Calculated properties

crystal & space group & method & principal refractive index at 589 nm (3° from a) & refractive index along the b axis at 589 nm & refractive index at 589 nm for light polarized nearly perpendicular to the ab plane \\
\hline
LaSiTe3 & P21/c & r2SCAN+rVV10 shifted to the HSE06 gap & 3.51 & 3.56 & 3.56 \\